Within DFT-PBEsol, NdRu2P2 in I4/mmm, tetragonal (remark: not the ground state) is found to have a cell volume (Z = 2) of 160.7 Å³.

Ti2CN in C2/m, monoclinic was studied in DFT-PBEsol, where its unit-cell volume equals 153.9 Å³ and its number of atoms in the cell equals 16.

Within DFT-PBEsol, KTlInNbTe4 in I222, orthorhombic is found to have a unit cell volume of 551.2 Å³ and a number of formula units Z of 2.

cubic Tl2SiF6 was studied in WC, where its cell volume (Z = 4) equals 570.6 Å³ and its volume per atom equals 15.85 Å³.

Ba3SiO in Imma, orthorhombic was studied in DFT-r2SCAN, where its cell volume V (Z = 4) equals 616.3 Å³ and its volume per atom equals 30.82 Å³.

Within WC, K2Na2AsCl in Pmn21, orthorhombic is found to have a cell volume (12 atoms) of 351.3 Å³ and a volume per atom of 29.27 Å³.

Within PET-OMat-S (machine-learned potential), Al7P3As4 in C2, monoclinic is found to have a unit cell volume (28 atoms) of 625.3 Å³.

Within DFT-PBEsol, Fe2Mn in P-3m1, trigonal (remark: not the ground state) is found to have a conventional cell volume of 30.34 Å³ and a number of formula units Z of 1.